Task: estimate the r2SCAN+rVV10 result for arsenic dioxide in Pnma.
Answer: vibrational Helmholtz free energy at 50 K 74 meV atom⁻¹, vibrational Helmholtz free energy at 100 K 72 meV atom⁻¹, vibrational Helmholtz free energy at 200 K 62 meV atom⁻¹, vibrational Helmholtz free energy at 298 K 45 meV atom⁻¹, vibrational Helmholtz free energy at 600 K -43 meV atom⁻¹ and vibrational Helmholtz free energy at 1000 K -213 meV atom⁻¹

Q: What does r2SCAN give for InHfSbO6 in P-31c?
A: The vibrational Helmholtz free energy at 50 K is 68 meV atom⁻¹, the vibrational Helmholtz free energy at 100 K is 67 meV atom⁻¹, the vibrational Helmholtz free energy at 200 K is 58 meV atom⁻¹, the vibrational Helmholtz free energy at 298 K is 42 meV atom⁻¹, the vibrational Helmholtz free energy at 600 K is -43 meV atom⁻¹ and the vibrational Helmholtz free energy at 1000 K is -210 meV atom⁻¹.

Task: estimate the r2SCAN result for ruthenium monosilicide in C2/m.
Answer: vibrational Helmholtz free energy at 50 K 45 meV atom⁻¹, vibrational Helmholtz free energy at 100 K 44 meV atom⁻¹, vibrational Helmholtz free energy at 200 K 33 meV atom⁻¹, vibrational Helmholtz free energy at 298 K 12 meV atom⁻¹, vibrational Helmholtz free energy at 600 K -92 meV atom⁻¹ and vibrational Helmholtz free energy at 1000 K -288 meV atom⁻¹

Task: estimate the r2SCAN+rVV10 result for RbFe2Se3 in Cmcm.
Answer: vibrational Helmholtz free energy at 50 K 26 meV atom⁻¹, vibrational Helmholtz free energy at 100 K 20 meV atom⁻¹, vibrational Helmholtz free energy at 200 K -5 meV atom⁻¹, vibrational Helmholtz free energy at 298 K -40 meV atom⁻¹, vibrational Helmholtz free energy at 600 K -193 meV atom⁻¹ and vibrational Helmholtz free energy at 1000 K -455 meV atom⁻¹

Q: What does r2SCAN give for 4H-germanium in P6<sub>3</sub>/mmc?
A: The vibrational Helmholtz free energy at 50 K is 35 meV atom⁻¹, the vibrational Helmholtz free energy at 100 K is 32 meV atom⁻¹, the vibrational Helmholtz free energy at 200 K is 14 meV atom⁻¹, the vibrational Helmholtz free energy at 298 K is -13 meV atom⁻¹, the vibrational Helmholtz free energy at 600 K is -140 meV atom⁻¹ and the vibrational Helmholtz free energy at 1000 K is -366 meV atom⁻¹.

Q: What does r2SCAN give for Al2 Cu1 Ir1 in Cmme?
A: The vibrational Helmholtz free energy at 50 K is 42 meV atom⁻¹, the vibrational Helmholtz free energy at 100 K is 40 meV atom⁻¹, the vibrational Helmholtz free energy at 200 K is 26 meV atom⁻¹, the vibrational Helmholtz free energy at 298 K is 3 meV atom⁻¹, the vibrational Helmholtz free energy at 600 K is -109 meV atom⁻¹ and the vibrational Helmholtz free energy at 1000 K is -317 meV atom⁻¹.

Task: estimate the r2SCAN+rVV10 result for C16H6O10Ti2 in I4122.
Answer: vibrational Helmholtz free energy at 50 K 165 meV atom⁻¹, vibrational Helmholtz free energy at 100 K 164 meV atom⁻¹, vibrational Helmholtz free energy at 200 K 159 meV atom⁻¹, vibrational Helmholtz free energy at 298 K 149 meV atom⁻¹, vibrational Helmholtz free energy at 600 K 98 meV atom⁻¹ and vibrational Helmholtz free energy at 1000 K -11 meV atom⁻¹

Q: What does r2SCAN give for Mo1 W7 in Im-3m?
A: The vibrational Helmholtz free energy at 50 K is 31 meV atom⁻¹, the vibrational Helmholtz free energy at 100 K is 28 meV atom⁻¹, the vibrational Helmholtz free energy at 200 K is 11 meV atom⁻¹, the vibrational Helmholtz free energy at 298 K is -17 meV atom⁻¹, the vibrational Helmholtz free energy at 600 K is -146 meV atom⁻¹ and the vibrational Helmholtz free energy at 1000 K is -376 meV atom⁻¹.

Q: What does r2SCAN give for Ho1 Pt1 Sn1 in P-62m?
A: The vibrational Helmholtz free energy at 50 K is 19 meV atom⁻¹, the vibrational Helmholtz free energy at 100 K is 13 meV atom⁻¹, the vibrational Helmholtz free energy at 200 K is -14 meV atom⁻¹, the vibrational Helmholtz free energy at 298 K is -53 meV atom⁻¹, the vibrational Helmholtz free energy at 600 K is -217 meV atom⁻¹ and the vibrational Helmholtz free energy at 1000 K is -494 meV atom⁻¹.

Q: What does r2SCAN give for Heusler YPd<sub>2</sub>Pb in Fm-3m?
A: The vibrational Helmholtz free energy at 50 K is 14 meV atom⁻¹, the vibrational Helmholtz free energy at 100 K is 5 meV atom⁻¹, the vibrational Helmholtz free energy at 200 K is -29 meV atom⁻¹, the vibrational Helmholtz free energy at 298 K is -75 meV atom⁻¹, the vibrational Helmholtz free energy at 600 K is -260 meV atom⁻¹ and the vibrational Helmholtz free energy at 1000 K is -565 meV atom⁻¹.

Q: What does r2SCAN give for Ga3 O7 V1 in R3m?
A: The vibrational Helmholtz free energy at 50 K is 74 meV atom⁻¹, the vibrational Helmholtz free energy at 100 K is 72 meV atom⁻¹, the vibrational Helmholtz free energy at 200 K is 63 meV atom⁻¹, the vibrational Helmholtz free energy at 298 K is 48 meV atom⁻¹, the vibrational Helmholtz free energy at 600 K is -36 meV atom⁻¹ and the vibrational Helmholtz free energy at 1000 K is -200 meV atom⁻¹.

Task: estimate the r2SCAN result for In1 Mg1 S4 Sc1 in Imma.
Answer: vibrational Helmholtz free energy at 50 K 40 meV atom⁻¹, vibrational Helmholtz free energy at 100 K 37 meV atom⁻¹, vibrational Helmholtz free energy at 200 K 23 meV atom⁻¹, vibrational Helmholtz free energy at 298 K -2 meV atom⁻¹, vibrational Helmholtz free energy at 600 K -118 meV atom⁻¹ and vibrational Helmholtz free energy at 1000 K -331 meV atom⁻¹

Task: estimate the r2SCAN result for Pb2UTeO8 in P21/c.
Answer: vibrational Helmholtz free energy at 50 K 57 meV atom⁻¹, vibrational Helmholtz free energy at 100 K 54 meV atom⁻¹, vibrational Helmholtz free energy at 200 K 41 meV atom⁻¹, vibrational Helmholtz free energy at 298 K 19 meV atom⁻¹, vibrational Helmholtz free energy at 600 K -86 meV atom⁻¹ and vibrational Helmholtz free energy at 1000 K -281 meV atom⁻¹

Q: What does r2SCAN give for Ga5 Mn2 in P4/mbm?
A: The vibrational Helmholtz free energy at 50 K is 30 meV atom⁻¹, the vibrational Helmholtz free energy at 100 K is 26 meV atom⁻¹, the vibrational Helmholtz free energy at 200 K is 7 meV atom⁻¹, the vibrational Helmholtz free energy at 298 K is -22 meV atom⁻¹, the vibrational Helmholtz free energy at 600 K is -157 meV atom⁻¹ and the vibrational Helmholtz free energy at 1000 K is -394 meV atom⁻¹.

Task: estimate the r2SCAN+U+rVV10 result for Cl7 Se1 Ti3 in P3.
Answer: vibrational Helmholtz free energy at 50 K 35 meV atom⁻¹, vibrational Helmholtz free energy at 100 K 32 meV atom⁻¹, vibrational Helmholtz free energy at 200 K 15 meV atom⁻¹, vibrational Helmholtz free energy at 298 K -12 meV atom⁻¹, vibrational Helmholtz free energy at 600 K -138 meV atom⁻¹ and vibrational Helmholtz free energy at 1000 K -365 meV atom⁻¹

Q: What does r2SCAN+U+rVV10 give for TiCl3 in C2/c?
A: The vibrational Helmholtz free energy at 50 K is 36 meV atom⁻¹, the vibrational Helmholtz free energy at 100 K is 33 meV atom⁻¹, the vibrational Helmholtz free energy at 200 K is 15 meV atom⁻¹, the vibrational Helmholtz free energy at 298 K is -12 meV atom⁻¹, the vibrational Helmholtz free energy at 600 K is -138 meV atom⁻¹ and the vibrational Helmholtz free energy at 1000 K is -364 meV atom⁻¹.